Ca3CdO [Pm-3m]
functional: PBEsol
net magnetic moment: 0.00 μB per atom

Fe5Rh6Cu [Cmmm, orthorhombic]
functional: r²SCAN
states at the Fermi level per eV per atom of its element (Fe 3d): 0.20
states at the Fermi level per eV per atom of its element (Rh 4d): 0.079
states at the Fermi level per eV per atom of its element (Cu 3d): 0.066

Zr2Te3 [P-31c, trigonal]
functional: r²SCAN
volume: 28.9 Å³ per atom

Y2Zr2O7 [C2/m, monoclinic]
functional: r²SCAN
formation energy: -3.77 eV per atom
lab value: Y2Zr2O7 (Fm-3m): formation enthalpy -985.18 kcal/mol (298 K)